DFT results

Mn<sub>2</sub>Sr<sub>2</sub>OSe<sub>2</sub>F<sub>2</sub> (I4/mmm, no. 139), absolute temperature 300 K | r²SCAN | median v<sub>g</sub> of heat-carrying phonons along the direction of lowest κ: 1.7 km/s | τ<sub>median</sub> of heat carriers along the axis of smallest κ: 3.7 ps
Al<sub>2</sub>Ti<sub>5</sub>C<sub>3</sub> (R-3m, no. 166) | r²SCAN | Ti–C nearest-neighbor distance: 2.07 Å | Ti–Al nearest-neighbor distance: 2.88 Å
diamond cubic Si (Fd-3m, no. 227), P in an interstitial position (P<sub>i</sub>) | r2SCAN with HSE06 band edges | (+/0) donor level above the valence band: 0.59 eV | donor ionization energy (+/0): 0.55 eV | acceptor ionization energy (0/−): 0.78 eV | (0/−) acceptor level below the conduction band: 0.37 eV
KSrVF6 (P-31c) | r2SCAN+U | local magnetic moment on V: 1.55 Bohr magnetons
Sr2NiAs3 (Fmmm) | r²SCAN | Sr-4d N(E<sub>F</sub>) per eV per Sr atom: 0.24 | Ni-3d N(E<sub>F</sub>) per eV per Ni atom: 0.70 | As-4s N(E<sub>F</sub>) per eV per As atom: 0.031 | As-4p N(E<sub>F</sub>) per eV per As atom: 0.45
Fr3IBr2 (P-3m1) | r2SCAN+rVV10 shifted to the HSE06 gap | threshold energy for direct absorption of 1 per micrometer: 4.63 eV | calculated absorption onset relative to the band gap: 0.07 eV | threshold energy for direct absorption of 10 per micrometer: 5.55 eV | direct contribution to the absorption coefficient at 589 nm: 0.00 per μm | η<sub>max</sub> of an ideal 0.5 μm thick solar cell (direct transitions only): 0.0 %
Co3Ni (P63/mmc), (0001) surface | r²SCAN | O adsorption energy (r2SCAN): -0.30 eV
AgTaO3 (Pm-3m) | PBEsol | calculated E<sub>g</sub>^dir: 2.190 eV